We ran r²SCAN+rVV10 on the CuZn(110)–SrMoO4(001) (scheelite type) interface and found that its spacing is 2.20 Å.
We ran r²SCAN+rVV10 on the Au(001)–In2O3(11−20) (corundum structure) interface and found that its spacing is 1.96 Å.
We ran r²SCAN+rVV10 on the Cr(110)–TiC(110) (rock salt type) interface and found that its spacing is 1.41 Å.
We ran r²SCAN+rVV10 on Mg(0001) on WO3(010) (monoclinic tungsten trioxide structure) and found that its spacing is 0.36 Å.
We ran r²SCAN+rVV10 on the TiAl(101)–HfO2(101) (tetragonal zirconia structure) interface and found that its spacing is 1.17 Å.